Simulation summary

Within DFT (r2SCAN), monoclinic Y₄N₂Te₂S [C2/m] is found to have an isochoric specific heat at 298 K of 0.296 J/(g K).

Within DFT (r2SCAN), anatase titanium dioxide is found to have an isochoric specific heat at 298 K of 0.692 J/(g K).

K2Zn2Be2Si3O11 [Imma] was studied in DFT (r2SCAN), where its isochoric specific heat at 298 K equals 0.684 J/(g K).

Li3SbO4 [P2/c] was studied in DFT (r2SCAN), where its isochoric specific heat at 298 K equals 0.720 J/(g K).

Within DFT (r2SCAN), triclinic TiMg₄N₄ [P1̄] is found to have an isochoric specific heat at 298 K of 0.815 J/(g K).

HgZn3S4 [P-43m] was studied in DFT (r2SCAN), where its isochoric specific heat at 298 K equals 0.347 J/(g K).

monoclinic KH₅P₂O₈ [P2₁/c] was studied in DFT (r2SCAN), where its isochoric specific heat at 298 K equals 0.861 J/(g K).

Within r2SCAN+rVV10, triclinic In₂NiSe₄ [P1] is found to have an isochoric specific heat at 298 K of 0.276 J/(g K).

rhombohedral V₂Ca₂BaO₈ [R3̄] was studied in DFT (r2SCAN), where its isochoric specific heat at 298 K equals 0.551 J/(g K).

Within DFT (r2SCAN), scheelite-type zirconium germanate is found to have an isochoric specific heat at 298 K of 0.468 J/(g K).

BaMg2O3 [Immm] was studied in DFT (r2SCAN), where its isochoric specific heat at 298 K equals 0.512 J/(g K).

wurtzite BeS [P63mc] was studied in DFT (r2SCAN), where its isochoric specific heat at 298 K equals 0.879 J/(g K).

hexagonal BeLiKF₄ [P6₃] was studied in DFT (r2SCAN), where its isochoric specific heat at 298 K equals 1.02 J/(g K).

Within r2SCAN+rVV10, tetragonal BiCa₂Sr₂SbO [I4mm] is found to have an isochoric specific heat at 298 K of 0.274 J/(g K).

antifluorite sodium selenide was studied in r2SCAN+rVV10, where its isochoric specific heat at 298 K equals 0.573 J/(g K).

Within DFT (r2SCAN), monoclinic YSb₃O₉ [P2₁/m] is found to have an isochoric specific heat at 298 K of 0.397 J/(g K).

Within DFT (r2SCAN), M'-fergusonite erbium tantalate is found to have an isochoric specific heat at 298 K of 0.274 J/(g K).

Within DFT (r2SCAN), rhombohedral Ca3SiO5 [R3m] is found to have an isochoric specific heat at 298 K of 0.735 J/(g K).

Within DFT (r2SCAN), Zn2Sc2O5 [R3m] is found to have an isochoric specific heat at 298 K of 0.587 J/(g K).

Within r2SCAN+rVV10, monoclinic C₈H₁₀K₂N₂Zn [C2/c] is found to have an isochoric specific heat at 298 K of 1.22 J/(g K).

Within DFT (r2SCAN), HP2-silicon disulfide is found to have an isochoric specific heat at 298 K of 0.657 J/(g K).

monoclinic BeRbI₃ [C2/m] was studied in r2SCAN+rVV10, where its isochoric specific heat at 298 K equals 0.245 J/(g K).

triclinic Co₅NiO₁₂ [P1̄] was studied in r2SCAN+U+rVV10, where its isochoric specific heat at 298 K equals 0.546 J/(g K).

triclinic In₂Rb₄S₅ [P1̄] was studied in r2SCAN+rVV10, where its isochoric specific heat at 298 K equals 0.355 J/(g K).

Within DFT (r2SCAN), KVP2S7 [C2] is found to have an isochoric specific heat at 298 K of 0.624 J/(g K).

trigonal K₂SO₃ (potassium sulfite) [P3̄m1] was studied in DFT (r2SCAN), where its isochoric specific heat at 298 K equals 0.739 J/(g K).

orthorhombic AsPO₅ [P2₁2₁2₁] was studied in DFT (r2SCAN), where its isochoric specific heat at 298 K equals 0.577 J/(g K).

orthorhombic Al₄InS₇ [Pmn2₁] was studied in DFT (r2SCAN), where its isochoric specific heat at 298 K equals 0.570 J/(g K).

Within DFT (r2SCAN), T′-phase lanthanum cuprate is found to have an isochoric specific heat at 298 K of 0.368 J/(g K).

orthorhombic LaSeCl [Pnma] was studied in r2SCAN+rVV10, where its isochoric specific heat at 298 K equals 0.282 J/(g K).

hexagonal InNiLa₃S₇ [P6₃] was studied in DFT (r2SCAN), where its isochoric specific heat at 298 K equals 0.341 J/(g K).

tetragonal MnRb₂F₅ [P4/mmm] was studied in r2SCAN+U, where its isochoric specific heat at 298 K equals 0.548 J/(g K).